Simulation summary

r2SCAN gives Mn3Ti2Zr3 (P6_3/mmc) a highest magnetic moment on any atom of 3.32 Bohr magnetons, a net magnetization of 0.41 T and a magnitude of the spin polarisation of the Fermi-level density of states of 13 %.